DFT results

When orthorhombic Ga₄PAs₂N in Amm2 is calculated with PET-OMAD-S (machine-learned potential), the conventional cell volume is 302.2 Å³, the number of formula units Z is 2 and the volume per atom is 18.89 Å³.